First-principles data

| formula | space group | theory | result |
|---|---|---|---|
| Pt2SSe3 | Pm, monoclinic | rev-vdW-DF2 | unit cell volume 119.8 Å³; number of formula units Z 1 |
| potassium copper fluoride (KCuF4) | P-62m, hexagonal | r2SCAN | unit cell volume (18 atoms) 257.0 Å³ |